DFT results

monoclinic AgSnAsTe3 (P2_1/m), free carriers (electrons) / r2SCAN+SOC (remark: The undoped crystal's own electrons and holes change the coefficient by 10 μV/K or more up to 10¹⁹ per cm³ at 600 K and up to 10²⁰ at 900 K, and the second set's often at heavier doping and lower temperature too. Those values hang on the gap, and on giving electrons and holes the same relaxation time. r2SCAN usually makes a gap too narrow. HSE06 gives these bands a gap of 0.54 eV) / highest power factor over relaxation time (300 K): 17 ×10¹⁰ W/(m K² s) / highest power factor over relaxation time (600 K): 38 ×10¹⁰ W/(m K² s) / highest power factor over relaxation time (900 K): 61 ×10¹⁰ W/(m K² s)
rhombohedral NaBS2 (R-3c), hole transport / r2SCAN+SOC / highest power factor over relaxation time (300 K): 7.2 ×10¹⁰ W/(m K² s) / highest power factor over relaxation time (600 K): 20 ×10¹⁰ W/(m K² s) / highest power factor over relaxation time (900 K): 29 ×10¹⁰ W/(m K² s)
LaAgOS (P4/nmm), electrons / HSE06+SOC / highest power factor over relaxation time (300 K): 2.4 ×10¹⁰ W/(m K² s) / highest power factor over relaxation time (600 K): 6.2 ×10¹⁰ W/(m K² s) / highest power factor over relaxation time (900 K): 10 ×10¹⁰ W/(m K² s)
Ba2TiOF6 (Cc), electrons / HSE06+SOC / highest power factor over relaxation time (300 K): 24 ×10¹⁰ W/(m K² s) / highest power factor over relaxation time (600 K): 28 ×10¹⁰ W/(m K² s) / highest power factor over relaxation time (900 K): 30 ×10¹⁰ W/(m K² s)
M'-LuTaO4 (P2/c), electrons / HSE06+SOC / highest power factor over relaxation time (300 K): 12 ×10¹⁰ W/(m K² s) / highest power factor over relaxation time (600 K): 24 ×10¹⁰ W/(m K² s) / highest power factor over relaxation time (900 K): 30 ×10¹⁰ W/(m K² s)
rutile GeO2 (P4_2/mnm), hole transport / r2SCAN+SOC / highest power factor over relaxation time (300 K): 4.8 ×10¹⁰ W/(m K² s) / highest power factor over relaxation time (600 K): 13 ×10¹⁰ W/(m K² s) / highest power factor over relaxation time (900 K): 25 ×10¹⁰ W/(m K² s)
AuPS4 (P-1), electrons / HSE06+SOC / highest power factor over relaxation time (300 K): 7.3 ×10¹⁰ W/(m K² s) / highest power factor over relaxation time (600 K): 18 ×10¹⁰ W/(m K² s) / highest power factor over relaxation time (900 K): 25 ×10¹⁰ W/(m K² s)
monoclinic K2Ag4S3 (C2/m), free carriers (electrons) / r2SCAN+SOC (remark: The undoped crystal's own electrons and holes change the coefficient by 10 μV/K or more up to 10¹⁸ per cm³ at 600 K and up to 10¹⁹ at 900 K, and the second set's often at heavier doping and lower temperature too. Those values hang on the gap, and on giving electrons and holes the same relaxation time. r2SCAN usually makes a gap too narrow. HSE06 gives these bands a gap of 0.88 eV) / highest power factor over relaxation time (300 K): 2.1 ×10¹⁰ W/(m K² s) / highest power factor over relaxation time (600 K): 5.4 ×10¹⁰ W/(m K² s) / highest power factor over relaxation time (900 K): 8.3 ×10¹⁰ W/(m K² s)
half-Heusler HoPtBi, free carriers (electrons) / r2SCAN+SOC (remark: The undoped crystal's own electrons and holes change the coefficient by 10 μV/K or more up to 10¹⁹ per cm³ at 300 K, up to 10²⁰ at 600 K and up to 10²⁰ at 900 K, and the second set's often at heavier doping and lower temperature too. Those values hang on the overlap, and on giving electrons and holes the same relaxation time. In the DFT code and without spin-orbit coupling, HSE06 gives these bands no gap) / highest power factor over relaxation time (300 K): 7.8 ×10¹⁰ W/(m K² s) / highest power factor over relaxation time (600 K): 30 ×10¹⁰ W/(m K² s) / highest power factor over relaxation time (900 K): 65 ×10¹⁰ W/(m K² s)
hexagonal AgBiSeS (P6_3mc), free carriers (electrons) / HSE06+SOC / highest power factor over relaxation time (300 K): 3.5 ×10¹⁰ W/(m K² s) / highest power factor over relaxation time (600 K): 10 ×10¹⁰ W/(m K² s) / highest power factor over relaxation time (900 K): 17 ×10¹⁰ W/(m K² s)
TiGeTe6 (C2/m), electrons / HSE06+SOC / highest power factor over relaxation time (300 K): 19 ×10¹⁰ W/(m K² s) / highest power factor over relaxation time (600 K): 36 ×10¹⁰ W/(m K² s) / highest power factor over relaxation time (900 K): 41 ×10¹⁰ W/(m K² s)
triclinic C7H7LaN2O8 (P-1), free carriers (electrons) / HSE06+SOC (remark: The electrons are so heavy that they may hop rather than move in bands, which the calculation assumes) / highest power factor over relaxation time (300 K): 5.0 ×10¹⁰ W/(m K² s) / highest power factor over relaxation time (600 K): 4.6 ×10¹⁰ W/(m K² s) / highest power factor over relaxation time (900 K): 3.8 ×10¹⁰ W/(m K² s)